crystal, symmetry, system, theory, result
tetragonal YAgTe2O8, No. 82, -, r²SCAN, molar heat capacity at constant volume at 50 K 52 J/(mol K); molar heat capacity at constant volume at 100 K 118 J/(mol K); molar heat capacity at constant volume at 200 K 194 J/(mol K); molar heat capacity at constant volume at 298 K 233 J/(mol K); molar heat capacity at constant volume at 600 K 277 J/(mol K); molar heat capacity at constant volume at 1000 K 290 J/(mol K)
tetragonal intermetallic TiPd, No. 129, fixed TiAg cell, PBEsol+DMFT, Sommerfeld coefficient γ 5.962 mJ/(mol K²)